Calculated properties

Q: What does r2SCAN+D3(BJ) give for SnZrSSe$_3$ (Cm, no. 8)?
A: The unit-cell volume is 306.0 Å³, the number of atoms in the cell is 12 and the volume per atom is 25.50 Å³.

Task: estimate the HSE06 result for Pb$_3$Si$_5$ (Pmm2, no. 25).
Answer: volume of the conventional unit cell (8 atoms) 212.3 Å³ and volume per atom 26.53 Å³

Q: What does PET-OMat-S (machine-learned potential) give for Sc (Fm-3m, no. 225)?
A: The unit cell volume is 98.63 Å³, the number of atoms in the cell is 4 and the volume per atom is 24.66 Å³.

Q: What does PBEsol give for antifluorite K2ReBr6 (Fm-3m) (remark: not the ground state)?
A: The volume of the conventional unit cell (Z = 4) is 1100 Å³ and the volume per atom is 30.55 Å³.

Q: What does r2SCAN+U+rVV10 give for VSnCs$_2$Br$_6$ (Fm-3m, no. 225)?
A: The volume of the unit cell is 1363 Å³ and the number of atoms in the cell is 40.

Q: What does r2SCAN give for PtNi2Cu3 (P-6m2)?
A: The unit cell volume is 72.09 Å³, the number of atoms in the cell is 6 and the volume per atom is 12.02 Å³.

Task: estimate the MACE-MPA-0 (machine-learned potential) result for fluorite-type SiO$_2$.
Answer: cell volume V (Z = 4) 95.46 Å³

Task: estimate the r2SCAN result for AgPd$_2$B (R3m, no. 160).
Answer: unit cell volume (hexagonal axes) 169.0 Å³, number of formula units Z 3 and volume per atom 14.08 Å³

Task: estimate the r2SCAN result for Pd$_8$Mg$_2$P (P4/mmm, no. 123).
Answer: volume of the conventional unit cell 166.4 Å³ and number of atoms in the cell 11

Task: estimate the PBEsol result for Ba$_2$SiSSe$_3$ (P2$_1$/m, no. 11).
Answer: volume of the conventional unit cell (Z = 2) 400.5 Å³

Task: estimate the r2SCAN result for 3C-SiC (F-43m, no. 216).
Answer: unit cell volume (Z = 4) 83.07 Å³

Task: estimate the r2SCAN result for PtZrO4 (P-421m).
Answer: unit-cell volume 143.0 Å³ and number of atoms in the cell 12